Computed values

| Compound | Space group | Case | Functional | Remark | Surface energy [J/m2] |
|---|---|---|---|---|---|
| Cu2ThTi2O7 | C2/m | (021) surface | r²SCAN | perhaps lowered by a distortion | 1.07 |
| orthorhombic NiVB | Pnma | (101) face, no spin | r²SCAN | - | 3.59 |
| tetragonal Zr₄CN | I4₁md | (110) face, 8.1 Å film | r²SCAN | - | 2.41 |
| tetragonal Ni₄NbP₂ | P4₂/mnm | (001) face, 8.8 Å film | SOGGA | doubtful: it includes the strain energy of another functional's geometry | 2.51 |
| perovskite strontium molybdenum trioxide | Pm3̄m | (210) face, top layer half a plane of SrO, then MoO₂ | r²SCAN | - | 1.57 |
| orthorhombic GaZn₇Ca₂ | Amm2 | (011) face | r²SCAN | - | 0.90 |
| tetragonal Al₅Ni₄Nb | P4/mmm | (101) face, 8.4 Å film | MACE-MPA-0 (machine-learned potential) | - | 2.25 |
| tetragonal Ag₃La₅ | I4/mcm | (102) face | r²SCAN | - | 0.78 |